Computed values

Within WC, the (001) facet of FeAsTe (No. 14) (11.2 Å thick film) (remark: doubtful: it includes the strain energy of another functional's geometry) is found to have a surface energy of 1.17 J/m².

Within r2SCAN+U, Ce2NCl2F (Ibam) is found to have an elastic constant (C11) of 121 GPa, an elastic constant (C12) of 50.5 GPa, an elastic constant (C13) of 33.6 GPa, an elastic constant (C22) of 86.1 GPa, an elastic constant (C23) of 49.4 GPa and an elastic constant (C33) of 142 GPa.

Within r2SCAN meta-GGA, Ta3ReRu (P4/mmm) is found to have a states at Fermi level with spin-orbit coupling of 0.56 per eV per atom.

P-3m1 ZrTe2(0001) on Im-3m W(111), fit 4 was studied in r2SCAN+rVV10, where its work of separation equals 1.67 J/m², its shortest distance across equals 2.57 Å and its contact potential equals 0.718 eV.

TaHg3Se2F6 (No. 12) was studied in r2SCAN+rVV10 shifted to the HSE06 gap, where its refractive index at 589 nm (at 17° from a) equals 2.07, its refractive index at 589 nm (at 29° from b) equals 2.40 and its refractive index at 589 nm (at 41° from c) equals 2.46.

antiperovskite AlY3C was studied in r2SCAN meta-GGA, where its sunlight absorbed by an opaque piece equals 54 %, its daylight through a 10 nm film equals 24 % and its mean interband ε2 from 800 to 2500 nm equals 17.

Within r2SCAN meta-GGA, the (112) facet of AlZn2Ag2 (No. 15) (remark: on (112), next to Al and Zn) is found to have a barrier to splitting gaseous H2 in r2SCAN of 1.04 eV, a transition-state energy for splitting H2 in r2SCAN of 1.04 eV and an energy of H2's fragments side by side in r2SCAN of 0.49 eV.

Within DFT (PBEsol), Al3GaP2Sb2 (No. 115) (+1% strain applied along the [001] axis) is found to have a volume of 24.4 Å³ per atom.